First-principles data

Na4CuPd3O8 in C2/m; r2SCAN+U; formation enthalpy -1.2 eV atom⁻¹
La2Cu4InGe3 in P-4m2; r2SCAN meta-GGA; average La Bader charge 1.53 e; average Cu Bader charge -0.32 e; average In Bader charge 0.05 e; average Ge Bader charge -0.62 e